Calculated properties

| Crystal | Symmetry | System | Functional | Remark | Electron work function [eV] |
|---|---|---|---|---|---|
| zirconium tantalum carbide (ZrTaC2) | I41/amd | (001) face | r²SCAN+rVV10 | - | 3.46 |
| Pd3AgBi | P21/m | (10-3) surface | DFT (PBEsol) | - | 4.69 |
| titanium tantalum boride (TiTaB3) | Cmcm | (101) face | DFT (PBEsol) | - | 4.31 |
| ZrS | - | (100) film, about 9 Å thick, with O for the outermost S | DFT (PBEsol) | - | 3.22 |
| FeV2S4 | C2/m | (100) surface, ending in half a plane of Fe over S | r2SCAN meta-GGA | - | 4.33 |
| zirconium tin phosphide (Zr5Sn3P) | P63/mcm | (0001) face, outermost layer Zr3Sn3, subsurface Zr2P | r2SCAN meta-GGA | - | 4.06 |
| hafnium tantalum niobium carbide (Hf2TaNbC4) | Imma | (110) face | r2SCAN meta-GGA | - | 3.45 |
| Ti2Fe intermetallic | I4/mmm | (101) face, 8.4 Å film | DFT (PBEsol) | - | 3.28 |
| Dy2Pd2In intermetallic | P4/mbm | (110) face, outermost layer a half-occupied layer of In, subsurface Dy | r2SCAN meta-GGA | - | 3.85 |
| UIr2Si2 | P4/nmm | (100) surface, 6.1 Å film | HSE06 hybrid DFT | not the ground state | 4.25 |
| B2 W0.5Mo0.5 | Pm-3m | (111) face, outermost layer Mo, subsurface W | r2SCAN meta-GGA | - | 4.07 |
| Hf2ZrIrN | Cmcm | (110) surface, 12.4 Å film | DFT (PBEsol) | - | 3.50 |